First-principles data

Sr2AgZn4Ga3 in P-4m2 / r²SCAN / wavelength of the reflectance dip: 660 nm / reflectance at the dip: 60 %
chalcopyrite CuAlS2 in I-42d / r²SCAN / shortest Al–S distance: 2.26 Å / shortest Cu–S distance: 2.31 Å
wurtzite GaN in P63mc, P on N's site next to interstitial Ga / r²SCAN / charge-state transition level (3+/1+) referenced to the VBM: 1.39 eV
RhAlCa₂O₅ in Cmc2₁, No. 36 / r²SCAN (remark: signs depend on the cell's orientation) / ionic contribution to the clamped EO tensor element r33: 1.78 pm/V / ionic contribution to the clamped EO tensor element r42: -0.11 pm/V / ionic contribution to the clamped EO tensor element r13: 0.24 pm/V / ionic contribution to the clamped EO tensor element r51: -0.11 pm/V / ionic contribution to the clamped EO tensor element r23: 0.40 pm/V
Zn₂SiGeSe₆ in R3, No. 146, uniaxial [0001] strain of -0.75% / rVV10 / lowest q = 0 optical phonon frequency ν_opt (minus sign if imaginary): 60.51 1/cm
Mn(BH₄)₂ (manganese(II) borohydride) in P4̄n2, No. 118 / r²SCAN / electric field gradient Vzz at Mn: -0.70 ×10²¹ V/m² / manganese electric field gradient (EFG) asymmetry parameter: 0.00 / magnitude of the Mn quadrupole coupling constant: 5.59 MHz / Mn NQR frequency ν_NQR (highest line): 1.68 MHz / electric field gradient Vzz at B: 0.41 ×10²¹ V/m² / boron electric field gradient (EFG) asymmetry parameter: 0.05
semseyite (Pb₉Sb₈S₂₁) / SG4 / heat of formation: -0.37 eV per atom
Gd2SCl4 in C2/c, (001) surface, 6.8 Å film / r²SCAN / surface energy σ: 0.62 J/m2